Computed values

HfZr2NbS8 [C2/m], sheet, 1 layer / r2SCAN / work function: 5.51 eV
TiV2N [P4/nmm, no. 129], (100)-oriented surface, 9.0 Å thin film / r2SCAN / work function: 3.49 eV
La2Mg4IrPd [Amm2, no. 38], (100)-oriented surface, terminated by Mg over LaPd / r2SCAN / work function: 3.28 eV
TaNb2Mo3 [Pmma, no. 51], (001)-oriented surface, 9.6 Å thin film / PBEsol / work function: 3.96 eV
Sr2LaCu3O7 [Pmmm], (103) surface / r2SCAN / work function: 4.88 eV
Y4Si3 [I-43d, no. 220], (110)-oriented surface, terminated by Si over YSi / r2SCAN / work function: 4.12 eV
Mn3PtN antiperovskite, (111)-oriented surface, terminated by a half-occupied layer of N over Mn3Pt / r2SCAN / work function: 4.77 eV
Rh4Co [R-3m, no. 166], (10-11)-oriented surface, 6.9 Å thin film / BEEF-vdW / work function: 4.94 eV
TiTaMoCo [F-43m], (110) surface, 4.3 Å film / N12 / work function: 3.94 eV
Ta4ReAs4 [I4/m, no. 87], (110)-oriented surface / r2SCAN / work function: 3.68 eV
Mn2InCr3Se8 [R-3m, no. 166], (0001)-oriented surface, terminated by a half-occupied layer of In over Mn / r2SCAN / work function: 5.17 eV
Zr2MoSi2 [P4/mbm, no. 127], (201)-oriented surface / r2SCAN / work function: 4.26 eV
Pd5AuGe [P4/mmm], (100) surface, ending in half a plane of Pd2Au over Pd3Ge / r2SCAN / work function: 4.76 eV
CuI, neutral I-on-Cu antisite in a sheet, 36-atom cell / PBEsol (remark: doubtful: a label or description may not fit the structure that was computed) / work function: 4.80 eV
PbTaS2 [P63/mmc], (10-11) surface, ending in S over S and Ta / r2SCAN / work function: 4.63 eV
Mg2HfIr2Au [P4/mmm, no. 123], (001)-oriented surface / PBEsol / work function: 4.59 eV
Mn3C2 [R-3c, no. 167], (01-12)-oriented surface / r2SCAN / work function: 4.14 eV
ScPtP [P-62m, no. 189], (20-21)-oriented surface / r2SCAN / work function: 3.82 eV
Zr7S12 [P-1], (001) surface, ending in half a plane of Zr over 6 S / r2SCAN / work function: 4.14 eV
FePt2Be [I4/mmm, no. 139], (112)-oriented surface / r2SCAN / work function: 5.01 eV
CaLa2Fe3C6 [Amm2, no. 38], (100)-oriented surface / r2SCAN / work function: 1.81 eV
Er2CuGe6 [Amm2, no. 38], (010)-oriented surface / r2SCAN / work function: 4.11 eV
YZr2Ga [Cmcm], (010) surface / r²SCAN+rVV10 / work function: 3.11 eV
NaYbS2 [R-3m], (10-11) surface, ending in half a plane of Na over S / r2SCAN / work function: 4.93 eV